Simulation summary

r2SCAN meta-GGA predicts that NiRuAs4 (P2/m) has a C44 of 69.2 GPa, a C55 of 123 GPa, a C66 of 115 GPa, a C15 of -6.3 GPa, a C25 of 1.3 GPa and a C35 of 7.5 GPa.